When CsAgTe (space group P63/mmc, hexagonal) is calculated with SevenNet-0 (machine-learned potential), the volume is 39.8 Å³ per atom.